Calculated properties

ordered Sn₀.₂₅Si₀.₇₅ in P3m1, #156 / PET-OMAD-S (machine-learned potential) / absolute entropy at 298.15 K: 26.70 J/(mol K)